At the r2SCAN with spin–orbit coupling level, p-type carriers in monoclinic CaSe4SnSr2 [P2/m] shows a S at carrier concentration 1e+18 cm⁻³ and T = 900 K of 706 μV/K, a S at carrier concentration 1e+19 cm⁻³ and T = 900 K of 509 μV/K, a S at carrier concentration 1e+20 cm⁻³ and T = 900 K of 316 μV/K and a S at carrier concentration 1e+21 cm⁻³ and T = 900 K of 147 μV/K.
At the DFT (r2SCAN) level, monoclinic AsCa2PZn [P2_1/m] shows a Pugh ratio (K/G) of 1.99, a speed of sound (longitudinal) of 5.09 km s⁻¹, a transverse sound velocity of 2.79 km s⁻¹, an average sound velocity of 3.11 km s⁻¹, a Debye temp. of 326 K and a glass limit of κ_lat of 0.73 W m⁻¹ K⁻¹.
According to DFT (r2SCAN), Na2ScSbS4 [Imma] has an energy above hull (E_hull) of 38 meV per atom, an atomisation energy per atom of 3.94 eV per atom, a D_calc of 3.32 g/cm³ and a DFT+SOC formation energy of -1.371 eV per atom.
According to r2SCAN+rVV10, PHF2 [P212121] has an n-type DOS effective mass of 2.4 m_0, an effective density of states in the conduction band at room temperature of 9.4e+19 cm^-3, a ΔE to next CB of 0.00 eV, an effective hole mass of 1.3 m_0, an effective hole mass for density of states calculations of 4.1 m_0 and a Nv at room temperature of 2.1e+20 cm^-3.
According to DFT (r2SCAN), tetragonal IrNiSc2 [P4/mmm] has a mean atoms-in-molecules (AIM) charge on Sc of 1.57 e, a mean atoms-in-molecules (AIM) charge on Ni of -1.35 e and a mean atoms-in-molecules (AIM) charge on Ir of -1.78 e.
At the r2SCAN+rVV10 with HSE06 band edges level, the cubic Rb2S(110)/monoclinic ZrSe3(001) heterointerface shows an Ev(film) - Ev(substrate) of 0.44 eV and an Ec(film) - Ec(substrate) of 2.45 eV.
At the DFT-PBEsol level, orthorhombic Ge3Pd3TaTi2 [Amm2] shows a bulk modulus K of 182 GPa.
At the hybrid DFT (HSE06) level, Be substituting for Sn in cassiterite (O2Sn) shows a (2+/+) level relative to the valence band maximum of 1.11 eV, a (2+/+) level's depth below the conduction band minimum of 1.73 eV, a (-/2-) level relative to the valence band maximum of 1.52 eV and a (-/2-) level's depth below the conduction band minimum of 1.32 eV.